{"formula": "RuGa2Al6", "sg": "P-62m", "xc": "PBEsol+DMFT", "γ [mJ/(mol K²)]": 6.300}
{"formula": "Ti6In2O", "sg": "P-3m1", "case": "started as C2/m", "xc": "PBEsol+DMFT", "γ [mJ/(mol K²)]": 31.887}
{"formula": "MgNi3Al9", "sg": "C2/m", "xc": "DFT (r2SCAN)", "E_hull [meV atom⁻¹]": 54, "atomisation energy per atom [eV per atom]": 4.02, "DOS at EF [per eV per atom]": 0.26, "band-structure Sommerfeld coefficient γ_band [mJ/(mol K²)]": 7.9, "theoretical density [g/cm3]": 3.90}
{"formula": "V2Ru3Ir", "sg": "P2/m", "xc": "DFT (r2SCAN)", "E_hull [meV atom⁻¹]": 85, "atomisation energy per atom [eV per atom]": 6.15, "DOS at EF [per eV per atom]": 0.77, "band-structure Sommerfeld coefficient γ_band [mJ/(mol K²)]": 10.92, "theoretical density [g/cm3]": 12.22, "DFT+SOC formation energy [eV per atom]": -0.256}
{"formula": "Hf0.72Al0.28Ox glass", "xc": "r2SCAN+rVV10", "remark": "a learned potential made the glass", "phonon entropy Sph (T = 300 K) [k_B per atom]": 2.21, "E_ZPE [meV atom⁻¹]": 73.3}
{"formula": "triclinic KHSeO3", "sg": "P-1", "xc": "DFT (r2SCAN)", "S_vib(50 K) [J/(mol K)]": 17.4, "S_vib(100 K) [J/(mol K)]": 49.8, "S_vib(200 K) [J/(mol K)]": 102.6, "S_vib(298 K) [J/(mol K)]": 141.0, "S_vib(600 K) [J/(mol K)]": 223.2, "S_vib(1000 K) [J/(mol K)]": 291.0}
{"formula": "hexagonal NbB2", "case": "(10-10)-plane biaxial strain: +1.2%", "xc": "PBEsol+DMFT", "γ [mJ/(mol K²)]": 2.769, "experiment": "unstrained NbB2 (P6/mmm): Sommerfeld coefficient 2.331 mJ/(mol K²)"}
{"formula": "amorphous Zr77Ti23 oxide", "xc": "r2SCAN+rVV10", "remark": "a learned potential made the glass", "phonon entropy Sph (T = 300 K) [k_B per atom]": 2.16, "E_ZPE [meV atom⁻¹]": 70.4}
{"formula": "tetragonal Mn3V2Nb", "sg": "P4/mmm", "xc": "DFT (r2SCAN)", "E_hull [meV atom⁻¹]": 14, "atomisation energy per atom [eV per atom]": 4.39, "DOS at EF [per eV per atom]": 0.45, "band-structure Sommerfeld coefficient γ_band [mJ/(mol K²)]": 6.36, "theoretical density [g/cm3]": 7.05}
{"formula": "orthorhombic TiCu2SeTe2", "sg": "Cmc21", "xc": "PBEsol+DMFT", "γ [mJ/(mol K²)]": 3.522}
{"formula": "PrMgPt", "sg": "P-62m", "xc": "DFT (r2SCAN)", "S_vib(50 K) [J/(mol K)]": 20.7, "S_vib(100 K) [J/(mol K)]": 52.2, "S_vib(200 K) [J/(mol K)]": 95.7, "S_vib(298 K) [J/(mol K)]": 123.6, "S_vib(600 K) [J/(mol K)]": 174.9, "S_vib(1000 K) [J/(mol K)]": 213.0}
{"formula": "tetragonal InNi14Nb", "sg": "P4/mmm", "xc": "DFT (r2SCAN)", "E_hull [meV atom⁻¹]": 60, "atomisation energy per atom [eV per atom]": 4.66, "DOS at EF [per eV per atom]": 0.96, "band-structure Sommerfeld coefficient γ_band [mJ/(mol K²)]": 36.2, "theoretical density [g/cm3]": 9.34}
{"formula": "Y3CBi", "sg": "Pm-3m", "xc": "DFT (r2SCAN)", "E_hull [meV atom⁻¹]": 22, "atomisation energy per atom [eV per atom]": 5.14, "DOS at EF [per eV per atom]": 0.58, "band-structure Sommerfeld coefficient γ_band [mJ/(mol K²)]": 6.90, "theoretical density [g/cm3]": 6.82, "DFT+SOC formation energy [eV per atom]": -0.661}
{"formula": "orthorhombic Ga5Rh6Nb", "sg": "Immm", "xc": "DFT (r2SCAN)", "E_hull [meV atom⁻¹]": 30, "atomisation energy per atom [eV per atom]": 5.12, "DOS at EF [per eV per atom]": 0.34, "band-structure Sommerfeld coefficient γ_band [mJ/(mol K²)]": 9.7, "theoretical density [g/cm3]": 10.46}
{"formula": "NiGe3S2Te2", "sg": "R-3m", "xc": "PBEsol+DMFT", "γ [mJ/(mol K²)]": 13.752}
{"formula": "rhombohedral GaNiCaSr", "sg": "R3m", "xc": "PBEsol+DMFT", "γ [mJ/(mol K²)]": 8.484}
{"formula": "Sr2ScGaSe5", "sg": "Cmc21", "xc": "r2SCAN+rVV10", "isochoric heat capacity CV at T = 50 K [J/(mol K)]": 83.7, "isochoric heat capacity CV at T = 100 K [J/(mol K)]": 159.3, "isochoric heat capacity CV at T = 200 K [J/(mol K)]": 203.4, "isochoric heat capacity CV at T = 298 K [J/(mol K)]": 214.2, "isochoric heat capacity CV at T = 600 K [J/(mol K)]": 222.3, "isochoric heat capacity CV at T = 1000 K [J/(mol K)]": 223.2}
{"formula": "tetragonal Sn2CdMgP4", "sg": "I-4", "xc": "r2SCAN+rVV10", "S_vib(50 K) [J/(mol K)]": 32.0, "S_vib(100 K) [J/(mol K)]": 83.2, "S_vib(200 K) [J/(mol K)]": 174.4, "S_vib(298 K) [J/(mol K)]": 241.6, "S_vib(600 K) [J/(mol K)]": 372.8, "S_vib(1000 K) [J/(mol K)]": 472.8}
{"formula": "tetragonal ZnZr2Sb3", "sg": "P-4m2", "xc": "DFT (r2SCAN)", "E_hull [meV atom⁻¹]": 5, "atomisation energy per atom [eV per atom]": 4.01, "DOS at EF [per eV per atom]": 0.47, "band-structure Sommerfeld coefficient γ_band [mJ/(mol K²)]": 6.66, "theoretical density [g/cm3]": 7.51, "DFT+SOC formation energy [eV per atom]": -0.596}
{"formula": "cubic Pt3CoMg4Sb4", "sg": "P-43m", "xc": "PBEsol+DMFT", "γ [mJ/(mol K²)]": 12.42}
{"formula": "monoclinic WSn2O7", "sg": "P21", "xc": "PET-MAD, harmonic, on a structure that the potential relaxed and DFT didn't", "upper-to-lower edge frequency ratio of the lowest phonon band gap (machine-learning potential, 1 if no gap)": 1.03, "EZP (ML potential) [meV atom⁻¹]": 71.8, "vibrational entropy at 298 K from a machine-learning potential [J/(mol K)]": 183}
{"formula": "Pb-substituted CuAl2 (6 of 16 Al sites)", "xc": "DFT (r2SCAN)", "remark": "it fails the test of stability", "(V_compound − V_elements)/V_elements [%]": 4.64, "formation enthalpy ΔHf [eV/atom]": 0.0470, "E_hull (compound itself excluded from the hull) [eV/atom]": 0.21}
{"formula": "Ba2Eu2Cu2Ti2O11", "sg": "P4/mmm", "xc": "r2SCAN+U", "E_hull [meV atom⁻¹]": 8, "DOS at EF [per eV per atom]": 0.31, "band-structure Sommerfeld coefficient γ_band [mJ/(mol K²)]": 13.7, "theoretical density [g/cm3]": 6.79}
{"formula": "orthorhombic AlGa5Rh6", "sg": "Immm", "xc": "DFT (r2SCAN)", "E_hull [meV atom⁻¹]": 1, "atomisation energy per atom [eV per atom]": 5.00, "DOS at EF [per eV per atom]": 0.31, "band-structure Sommerfeld coefficient γ_band [mJ/(mol K²)]": 8.8, "theoretical density [g/cm3]": 10.2}